Formula; Space group; Theory; Result
VAlNaO4; I-4, no. 82; r²SCAN; "unit cell volume 202.1 Å³; number of formula units Z 2; volume per atom 14.43 Å³"
Al2ScInO6; Cm, no. 8; MACE-MPA-0 (machine-learned potential); "volume of the unit cell 207.8 Å³; number of atoms in the cell 20"
RhRuCa2Ge2; P-4m2, no. 115; r²SCAN; "cell volume 122.2 Å³; number of formula units Z 1"
Mg2SeSO2; R3m, no. 160; GGA-PBEsol; "conventional cell volume (hexagonal axes) 269.5 Å³; number of atoms in the cell 18; volume per atom 14.97 Å³"
Cu5ScY4; P4/mmm, no. 123; GGA-PBEsol; "unit cell volume 193.3 Å³; number of formula units Z 1"
Al7La2Mg; P-4m2, no. 115; GGA-PBEsol; volume of the conventional unit cell (Z = 1) 213.5 Å³
ZnCdBe2Te4; P3m1, no. 156; r²SCAN; unit cell volume (8 atoms) 216.9 Å³
BaTaP2; R-3m; LDA; unit cell volume (hexagonal axes, Z = 3) 255.5 Å³
rock-salt YSb; Fm-3m; r2SCAN+rVV10; "volume of the conventional unit cell 237.4 Å³; number of formula units Z 4; volume per atom 29.68 Å³"
CuBa2Te2F2; P-4m2, no. 115; r2SCAN+rVV10; "unit cell volume (7 atoms) 174.4 Å³; volume per atom 24.92 Å³"
AlNb2V3; P4/mmm, no. 123; AM05; "unit cell volume (Z = 1) 89.38 Å³; volume per atom 14.90 Å³"
RhKSe2; R3m, no. 160; mBEEF; "unit cell volume (hexagonal axes) 276.7 Å³; number of atoms in the cell 12"
GaZnPS; R3m, no. 160; r²SCAN; "conventional cell volume (hexagonal axes, 12 atoms) 240.8 Å³; volume per atom 20.06 Å³"
ReWS2Te2; Cm, no. 8; HSE06+D3(BJ); "unit cell volume 476.4 Å³; number of formula units Z 4; volume per atom 19.85 Å³"
InSc2YN4; I-4m2, no. 119; PET-OMat-S+D3(BJ) (machine-learned potential); "unit cell volume 199.1 Å³; number of atoms in the cell 16"
BaAgInSn2; Imm2; GAM; unit cell volume (Z = 2) 313.9 Å³
Ca2NaCl5; Cmcm, no. 63; r2SCAN+rVV10; "unit-cell volume 946.6 Å³; number of formula units Z 4; volume per atom 29.58 Å³"
rhombohedral BaBiO3; R-3; HSE; "unit-cell volume (hexagonal axes) 493.2 Å³; number of formula units Z 6"
AlB5P6; Amm2, no. 38; rev-vdW-DF2; "unit cell volume (Z = 2) 406.9 Å³; volume per atom 16.95 Å³"
SnPbCs2I6; P4/m, no. 83; RPBE; "volume of the unit cell (10 atoms) 513.7 Å³; volume per atom 51.37 Å³"
MnIr2O5; C2/c; r2SCAN+U; conventional cell volume (Z = 4) 354.2 Å³
Zn4Ru6SiGe; C2/m, no. 12; SevenNet-l3i5 (machine-learned potential); "unit cell volume 333.4 Å³; number of atoms in the cell 24"
Mg2HgS2Se; R3m, no. 160; r²SCAN; "unit cell volume (hexagonal axes) 447.9 Å³; number of formula units Z 3"
Th3P4-type Np3As4; I-43d; GGA-PBE; "unit cell volume (28 atoms) 616.0 Å³; volume per atom 22.00 Å³"
WMoNaK3O8; P3m1, no. 156; r²SCAN; "unit cell volume 238.3 Å³; number of formula units Z 1; volume per atom 17.02 Å³"
sodium tetrathioarsenate (Na3AsS4); Pmn21, no. 31; PET-MAD-S 1.6 (machine-learned potential); "volume of the conventional unit cell (16 atoms) 431.8 Å³; volume per atom 26.99 Å³"
La4Se3SCl4; Pm, no. 6; HISS+SOC; "cell volume 297.3 Å³; number of atoms in the cell 12"
GeHfN2O; Cm, no. 8; GGA-PBE; "unit cell volume 318.9 Å³; number of formula units Z 4"
tetrapalladium sulfide (Pd4S); P-421c, no. 114; r²SCAN; unit cell volume (10 atoms) 149.4 Å³
Ta2CB; P-6m2, no. 187; r2SCAN+D3(BJ); cell volume V (Z = 1) 54.11 Å³
TeO2; P42/mnm; r2SCAN+D3(BJ); "unit cell volume 85.81 Å³; number of formula units Z 2; volume per atom 14.30 Å³"
CdAg2Cl6; P21/c, no. 14; r2SCAN+rVV10; "unit cell volume 430.2 Å³; number of formula units Z 2"